DFT results

## monoclinic LiY$_{2}$CrO$_{6}$ [P2$_{1}$/c, monoclinic]
r2SCAN+U results
net moment: 1.0 μB/formula unit

## CaCu2O4 [I41/a]
r2SCAN+rVV10 results
net moment per formula unit: 0.00 μB

## tetragonal Fe$_{2}$B [I4/mcm, tetragonal]
optB86b-vdW results
net magnetic moment: 3.55 μB per formula unit

## trigonal La$_{6}$FeSn$_{2}$S$_{14}$ [P3, trigonal]
r2SCAN meta-GGA results
net moment: 4.00 μB/formula unit

## tetragonal Tb$_{5}$HgSe$_{4}$ [I4/m, tetragonal]
r2SCAN+rVV10 results
remark: 4f moments left out
net moment: 0.00 μB per formula unit

## cubic Dy$_{3}$Ag$_{3}$As$_{4}$ [I$\bar{4}$3d, cubic]
r2SCAN meta-GGA results
remark: 4f moments left out
total spin moment: 0.00 μB/formula unit

## MgTa3Ru4 [Pmmm]
r2SCAN meta-GGA results
remark: the magnetic order is undecided
magnetic moment per formula unit: 0.10 μB

## hexagonal ThRh$_{2}$In [P6$_{3}$/mmc, hexagonal]
r2SCAN meta-GGA results
net magnetic moment per formula unit: 0.00 μB

## Tl2Ru2O7 [Fd-3m]
r2SCAN meta-GGA results
remark: the magnetic order is undecided
total magnetic moment: 0.00 μB per formula unit

## hexagonal HfCo$_{2}$Bi [P6$_{3}$/mmc, hexagonal]
r2SCAN+rVV10 results
total spin moment per formula unit: 2.54 μB

## orthorhombic NaAgGeO$_{3}$ [P2$_{1}$2$_{1}$2$_{1}$, orthorhombic]
r2SCAN meta-GGA results
magnetic moment per formula unit: 0.00 μB

## V2TeSe3 [P-3m1]
HSE06+D3(BJ) results
remark: another spin order may be lower
magnetic moment per formula unit: 2.42 μB

## Mn3AgN [P-4m2]
DFT (PBEsol) results
net moment: 0.00 μB per formula unit

## trigonal HfV$_{4}$S$_{5}$Se$_{5}$ [P3m1, trigonal]
vdW-DF-cx results
remark: another spin order may be lower
total spin moment per formula unit: 3.07 μB

## Fe4AsTe3 [P-43m]
r2SCAN meta-GGA results
magnetic moment: 0.00 μB per formula unit

## rhombohedral TlCu$_{3}$Se$_{3}$ [R$\bar{3}$, rhombohedral]
r2SCAN meta-GGA results
total spin moment: 0.00 μB/formula unit

## cubic Ba$_{2}$CrNbS$_{6}$ [Fm$\bar{3}$m, cubic]
LAK results
remark: not the ground state
net magnetic moment per formula unit: 3.01 μB

## cubic CoPtPdCu [F$\bar{4}$3m, cubic]
DFT (PBEsol) results
remark: another spin order may be lower
total magnetic moment per formula unit: 2.56 μB

## hexagonal KIrSe$_{2}$ [P6$_{3}$/mmc, hexagonal]
DFT (PBE) results
total magnetic moment: 0.00 μB/formula unit

## Sc5MnCu4 [P4/mmm]
r2SCAN+rVV10 results
remark: other calculations of this phase find no net moment
total magnetic moment: 2.97 μB/formula unit

## Ba3CaMoO7 [P2/m]
r2SCAN meta-GGA results
total magnetic moment per formula unit: 0.00 μB

## tetragonal TlSrHfTaO$_{6}$ [P4/nmm, tetragonal]
r2SCAN meta-GGA results
total spin moment: 0.00 μB per formula unit

## rhombohedral CaSmNiFeO$_{6}$ [R3, rhombohedral]
r2SCAN+U results
remark: 4f moments left out
total spin moment per formula unit: 5.0 μB

## Mn2SeTe [P-6m2]
revPBE results
net magnetic moment: 0.00 μB/formula unit